DFT results

Q: What does LDA give for AgRh [P4/mmm] (remark: doubtful: the cell and its end members may not have kept one structure)?
A: The mixing energy relative to Rh and Ag in the Fm-3m structure is 353.7 meV/atom.